Q: What does PET-MAD-S 1.6 (machine-learned potential) give for Sn$_3$As$_4$ [P6$_3$/m, No. 176]?
A: The cell volume V is 462.3 Å³ and the number of atoms in the cell is 14.

Q: What does DFT (r2SCAN) give for pyrophanite (manganese metatitanate)?
A: The cell volume V (hexagonal axes) is 323.4 Å³, the number of atoms in the cell is 30 and the volume per atom is 10.78 Å³.